[HSE06] Ru2CuPtO8 (Immm): cell volume V = 244.8 Å³, number of atoms in the cell = 24